DFT results

self-consistent phonons (a learned potential corrected by r2SCAN, on DFT's structure as the potential relaxed it when warm) predicts that Au<sub>2</sub>CuPO<sub>4</sub> (space group P1) has a vibrational free energy at 300 K by SCPH in a potential corrected to r2SCAN of 24.1 meV per atom and an anharmonicity σ at 300 K by SCPH in a potential corrected to r2SCAN of 0.26.